First-principles data

Compound & Space group & Theory & Remark & Total magnetic moment [μB per formula unit] \\
\hline
Hg2TeSe & Pmn21 & r2SCAN+rVV10 & - & 0.00 \\
manganese(II) hexafluoroarsenate (Mn(AsF$_{6}$)$_{2}$) & No. 122 & r2SCAN+U & the magnetic order is undecided & 0.00 \\
BeSiP2 & I-42d & DFT-r2SCAN & - & 0.00 \\
Li4Fe4V4O15(OH) & P1 & r2SCAN+U & the magnetic order is undecided & 1.00 \\
Co1 Ni2 Zn1 & No. 225 & DFT-r2SCAN & the magnetic order is undecided & 2.58 \\
H4 Li2 S3 & No. 5 & DFT-r2SCAN & - & 0.00 \\
Cr1 Ga1 & No. 221 & PBEsol+SOC & - & 0.00 \\
4H-BaSrMn$_{2}$O$_{6}$ & - & DFT-PBEsol & not the ground state & 6.0 \\
Sn2 Ti1 & No. 70 & r2SCAN+rVV10 & - & 0.00 \\
SrZnIrO5 & C2/c & DFT-r2SCAN & - & 0.00 \\
Hf2 Si5 Zr3 & No. 63 & DFT-r2SCAN & - & 0.00 \\
B2 LaMg & Pm-3m & r2SCAN+rVV10 & - & 0.00 \\
SrMnPdAs2 & I-4m2 & DFT-r2SCAN & other calculations of this phase find no net moment & 3.83 \\
Cr1 N2 W1 & No. 123 & DFT-PBEsol & another spin order may be lower & 1.95 \\
Al1 K1 O1 S1 & No. 64 & r2SCAN+rVV10 & - & 0.00 \\
Cd1 Hg4 O5 & No. 5 & r2SCAN+rVV10 & - & 0.00 \\